First-principles data

RbMgSbCl6 in F-43m was studied in r2SCAN+rVV10, where its total magnetic moment per formula unit equals 0.00 μB.